Calculated properties

lithium niobite (space group P6$_3$/mmc, no. 194), (0001)-plane biaxial strain: +0.75% by GW (G0W0 from PBE) → calculated band gap E$_g$ 2.38 eV
bismuth sulphide (space group P$\bar{3}$m1, no. 164) by r²SCANh → calculated band gap E$_g$ 1.66 eV; vs lab value: Bi2S3 (phase not stated): band gap 1.3 eV (direct, approximate)
VTiC2 (space group P-6m2) by DFT-LDA → calculated band gap E$_g$ 0.00 eV
PtNiAl$_2$ (space group P2$_1$, no. 4), (010)-plane biaxial strain: +0.8% by GGA-PBE → calculated band gap E$_g$ 0.00 eV